Computed values

According to r²SCAN, Sr2Os3B5 (C2, monoclinic) has a 450 nm reflectance of 38 %, a 550 nm reflectance of 38 %, a 633 nm reflectance of 39 % and a 650 nm reflectance of 39 %. According to r²SCAN, Cu2SnSeS2 (Cmc2_1, orthorhombic) (remark: without LO-TO splitting) has an ω_max(Γ) of 348 1/cm. According to r²SCAN, BiMgTaO5 (Pbca, orthorhombic) has an electron band mass of 1.00 mₑ. According to evGW0@r2SCAN, NaGaCl3Br (Cm, monoclinic) (uniaxially strained by -3.6% along [010], zero transverse strain) has a computed band gap of 7.36 eV. At the r2SCAN+rVV10 level, Ba2NBr (R3m, rhombohedral) shows a mean atomic volume of 28.4 Å3/atom. According to r2SCAN+rVV10, cubic LiF(100) with a cubic Ac(100) overlayer (remark: this method failed a lab check: work of separation) has an interface separation energy of 0.312 J/m2. According to r²SCAN, KIn3S5 (C2/m, monoclinic) has an electric field gradient (EFG) Vzz at potassium nuclei of -0.71 ×10²¹ V/m², an electric field gradient asymmetry η at the potassium nucleus of 0.26, a size of the K NMR quadrupolar coupling CQ of 1.04 MHz and a max. NQR freq. (K) of 0.525 MHz. At the r2SCAN + spin-orbit coupling level, ScZr2Co (P4mm) shows a spin magnetization μ₀M of 0.12 T.